First-principles data

formula & space group & method & remark & result \\
\hline
LaY(BO$_{3}$)$_{2}$ & Pmc2$_{1}$, #26 & r2SCAN & - & magnetic moment 0.00 μB/formula unit \\
Ba$_{2}$SrIrO$_{6}$ & C2/m, #12 & r2SCAN & other calculations of this phase find no net moment & total spin moment 3.00 μB/formula unit \\
TiNiAl2 & P4/mmm & r2SCAN & - & magnetic moment 0.00 μB per formula unit \\
LuHfTi$_{2}$Ge$_{2}$ & P4/nmm, #129 & r2SCAN & - & net moment m per formula unit 2.74 μ_B \\
Mg$_{16}$MoAl$_{12}$ & R3m, #160 & r2SCAN & - & total magnetic moment 0.79 μB/formula unit \\
Fe$_{5}$Al$_{4}$ & I4/mmm, #139 & r2SCAN & the magnetic order is undecided & magnetic moment per formula unit 0.00 μB \\
HfBe$_{8}$Sn$_{7}$As$_{16}$ & I$\bar{4}$, #82 & r2SCANh & - & total magnetic moment per formula unit 0.00 μB \\
Co$_{3}$Ni$_{4}$Pt & Amm2, #38 & r2SCAN & - & magnetic moment per formula unit 9.42 μB \\
CsMg$_{2}$Bi$_{2}$ & I4/mmm, #139 & r2SCAN & - & net magnetic moment 0.00 μB per formula unit \\
Na$_{2}$IrTeO$_{6}$ & R3, #146 & r2SCAN & - & total magnetic moment 1.0 μB/formula unit \\
TaPt$_{2}$B & P2$_{1}$/m, #11 & r2SCAN & - & net magnetic moment 0.00 μB per formula unit \\
C$_{10}$H$_{24}$N$_{2}$NiO$_{6}$ & C2, #5 & r2SCAN+rVV10 & - & net magnetic moment 2.00 μB per formula unit \\
Gd(BF$_{4}$)$_{3}$ & P6$_{3}$/m, #176 & r2SCAN & - & total magnetic moment 7.00 μB/formula unit \\
Ni$_{3}$TeO$_{6}$ & P1, #1 & r2SCAN+U & the magnetic order is undecided & net magnetic moment 0.00 μB per formula unit \\
BaMnS$_{3}$ & P6$_{3}$/mmc, #194 & HSE06 & other calculations of this phase find no net moment & net moment m per formula unit 3.0 μ_B \\
LaMoO$_{3}$ & Pnma, #62 & r2SCAN+U & - & magnetic moment 0.00 μB/formula unit \\
TlGa$_{3}$As$_{4}$ & I$\bar{4}$2m, #121 & r2SCAN & - & magnetic moment 0.00 μB per formula unit \\
CoGe$_{7}$ & P$\bar{1}$, #2 & r2SCAN & - & magnetic moment per formula unit 0.00 μB \\
LiTaN$_{2}$ & Pnma, #62 & r2SCAN & - & net moment per formula unit 0.00 μB \\
Lu$_{3}$AlO$_{6}$ & R$\bar{3}$, #148 & r2SCAN & - & magnetic moment 0.00 μB per formula unit \\
ZrMn$_{6}$Ge$_{5}$Sb & P$\bar{6}$m2, #187 & r2SCAN & - & total magnetic moment 0.00 μB per formula unit \\
K2NiF4-type Sr$_{2}$MnO$_{4}$ & - & HSE06 & not the ground state & net magnetic moment 3.00 μB/formula unit \\
CaZnSi$_{2}$O$_{6}$ clinopyroxene & - & r2SCAN & - & total magnetic moment 0.00 μB per formula unit \\
Fe$_{4}$Pt$_{2}$Pd$_{2}$Ni & C2/m, #12 & HSE06 & - & magnetic moment 15.13 μB/formula unit \\